ScSbTe3 (01-15) surface (space group No. 148) / r2SCAN+D4 / surface formation energy 0.36 J m⁻²
Au5Sn/InGaP2(001) interface / r²SCAN / interfacial energy 0.28 J m⁻²
orthorhombic Ca2Ge(100)/orthorhombic Ag2SiO3(010) heterojunction / r2SCAN+rVV10 with HSE06 band edges / VBO (Ca2Ge − Ag2SiO3) 1.60 eV / CBO (Ca2Ge − Ag2SiO3) 0.27 eV
MnRuSn (001) surface (space group No. 63) / r²SCAN / electron work function 3.95 eV
Ca2AgScTe4 (space group No. 10) / HSE06 with spin–orbit coupling / Seebeck coefficient S (undoped, DOS scattering, 600 K) 169 μV K⁻¹ / Seebeck coefficient S (undoped, DOS scattering, 900 K) 28 μV K⁻¹
KIrF6 (space group No. 166) / r2SCAN+SOC / theoretical electronic band gap 0.00 eV
monoclinic HfO2 (space group No. 14), Mg_Hf–In_Hf complex / HSE06 (remark: the host may rearrange around In_Hf–Mg_Hf(0)) / binding energy of the complex (positive if bound) for neutral pair from neutral constituents 0.95 eV
VSbS4 (space group No. 12) / r2SCAN+rVV10 / C44 51.7 GPa / C55 34.0 GPa / C66 17.9 GPa / C15 -15.2 GPa / C25 -7.2 GPa / C35 -42.3 GPa